| Crystal | Symmetry | Theory | Remark | Result |
|---|---|---|---|---|
| Ni2Pd7Te | C2/m | DFT (PBEsol) | the magnetic order is undecided | magnetic moment per formula unit 2.17 μB |
| K2LiFeO4 | C2 | r2SCAN meta-GGA | - | net magnetic moment per formula unit 0.00 μB |
| Y2Te3 | R-3m | r2SCAN+D4 | - | magnetic moment per formula unit 0.00 μB |
| MgRe2N4 | Pnnm | r2SCAN meta-GGA | - | total spin moment 0.00 μB/formula unit |